| formula | symmetry | case | functional | remark | result |
|---|---|---|---|---|---|
| In3Al2N2P3 | R3m | -3% biaxial strain in the (0001) plane | HSE06 hybrid DFT | - | calculated band gap 0.00 eV |
| monoclinic KLuBeF₆ | P2₁/m | - | r2SCAN meta-GGA | - | b-axis electron effective mass 0.58 m₀; effective mass mn* for electrons 2° away from [101] 0.59 m₀; effective mass mn* for electrons 4° away from [10−1] 0.65 m₀ |
| trigonal Mg₂Ga₂SeS₄ | P-3m1 | Mg antisite on the Ga site (MgGa) | r²SCAN+rVV10 with HSE06 band edges | - | (0/-) level relative to the valence band maximum 0.16 eV; (0/-) level's depth below the conduction band minimum 1.18 eV |
| monoclinic Sr₂SiTe₂Se₂ | P2₁/m | - | r²SCAN+rVV10 | - | B/G 1.86; longitudinal acoustic velocity 3.48 km/s; speed of sound (transverse waves) 1.95 km/s; mean acoustic wave velocity 2.17 km/s; Debye temperature 207 K; minimum lattice thermal conductivity 0.42 W/mK |
| Li2Ti3Pt2CuAl3 | Imm2 | - | B3LYP | - | magnetic moment per atom 0.00 μ_B/atom |
| amorphous Al2SiO5 | - | interstitial N, mean over sites | r2SCAN meta-GGA | the same calculation in HSE06 failed its lab check; a learned potential made the glass | (+/0) level relative to the valence band maximum 0.97 eV; (0/-) level relative to the valence band maximum 2.09 eV; (-/2-) level relative to the valence band maximum 2.33 eV; (0/2-) level relative to the valence band maximum 2.21 eV |
| trigonal Ba₂Pd₄InSn | P-3m1 | - | r2SCAN meta-GGA | - | magnitude of e²qQ/h at the In site 369 MHz; maximum indium nuclear quadrupole resonance (NQR) frequency 61.5 MHz; main component Vzz of the EFG tensor at Sn 14.7 ×10²¹ V/m²; ηQ(Sn) 0.00 |
| tetragonal ordered Hf₀.₅Ti₀.₅N | P4/mmm | - | r2SCAN meta-GGA | - | C11 516 GPa; C12 205 GPa; C13 122 GPa; C33 613 GPa; C44 148 GPa; C66 237 GPa |
| Al2Ge2O7 | C2/m | - | r2SCAN meta-GGA | - | softest optical mode frequency at q = 0 (negative if unstable) -84.23 1/cm; average high-frequency dielectric constant 3.175; long-wavelength refractive index n∞ averaged over polarisation directions 1.782 |
| amorphous Y0.9Nb0.1O0.97N0.42 on GaN | - | - | dielectric-dependent PBE0 | a learned potential made the glass | calculated energy gap of the insulator 3.967 eV |
| tetragonal SrPt₃P | I4mm | - | GGA-PBEsol | - | resistivity ρ at 300 K 58.0 micro-ohm cm |
| D019 MoRh3 | P63/mmc | at 300 K | r2SCAN meta-GGA | - | median MFP of heat-carrying phonons 25 nm; median group speed of heat-conducting phonon modes 2.0 km/s; median relaxation time τ of the heat carriers 13 ps |
| orthorhombic MgCu₅Al₇ | Imm2 | - | r2SCAN meta-GGA | - | bulk modulus 113 GPa |
| tetragonal La₂Pd₃Al₄Ge | P-4m2 | - | r2SCAN meta-GGA | - | free-carrier plasma energy without interband screening 3.98 eV; minimum Drude plasma frequency over polarization directions 2.22 eV; energy of the lowest-lying plasmon 13.24 eV; plasmonic figure of merit −ε′/ε″ at 633 nm 0.19; solar energy absorption of an opaque layer 39 %; luminous transmittance of a 10 nm thick film 26 % |
| Au3Ag | Pmm2 | - | DFT-LDA | - | calculated band gap 0.00 eV |
| Ca2MnTaO6 | P21/m | - | r²SCAN+U | - | magnitude of e²qQ/h at the Ta site 1541 MHz; maximum tantalum nuclear quadrupole resonance (NQR) frequency 325 MHz |